{"formula": "barium manganese ruthenium oxide BaMn2Ru4O11", "sg": "P6_3mc", "xc": "r²SCAN", "largest atomic moment [μB]": 3.49, "magnetisation [T]": 0.11, "lead of parallel spins over the best other order [meV per magnetic atom]": -57}
{"formula": "Fe3Co2Al8 intermetallic", "sg": "I-43m", "xc": "r²SCAN", "largest atomic moment [μB]": 2.26, "magnetisation [T]": 0.00, "size of the spin polarisation at Fermi level [%]": 0.00, "lead of parallel spins over the best other order [meV per magnetic atom]": -26}
{"formula": "Co3Pd2Cu4H5", "sg": "I4/mmm", "xc": "r²SCAN", "largest atomic moment [μB]": 1.60, "magnetisation [T]": 0.00, "size of the spin polarisation at Fermi level [%]": 0.00, "lead of parallel spins over the best other order [meV per magnetic atom]": -117}
{"formula": "thorium ruthenium telluride Th3RuTe2", "sg": "Cmcm", "xc": "r²SCAN+rVV10", "largest atomic moment [μB]": 0.05, "magnetisation [T]": 0.02, "size of the spin polarisation at Fermi level [%]": 4}
{"formula": "Th5Fe4OsC5H5", "sg": "P4_2/m", "xc": "r²SCAN", "largest atomic moment [μB]": 2.16, "magnetisation [T]": 0.00, "size of the spin polarisation at Fermi level [%]": 0.00, "lead of parallel spins over the best other order [meV per magnetic atom]": -201}
{"formula": "cesium iron iodide CsFeI3", "sg": "C2/c", "xc": "r²SCAN+U+rVV10", "largest atomic moment [μB]": 3.63, "magnetisation [T]": 0.00, "lead of parallel spins over the best other order [meV per magnetic atom]": -12}
{"formula": "Co2Ni intermetallic", "sg": "Pnma", "xc": "r²SCAN", "largest atomic moment [μB]": 1.96, "magnetisation [T]": 1.60, "size of the spin polarisation at Fermi level [%]": 60, "lead of parallel spins over the best other order [meV per magnetic atom]": 141}
{"formula": "nickel platinum oxide NiPtO3", "sg": "P-1", "xc": "r²SCAN+U", "remark": "the magnetic order is undecided", "largest atomic moment [μB]": 1.66, "magnetisation [T]": 0.46, "lead of parallel spins over the best other order [meV per magnetic atom]": 0.0}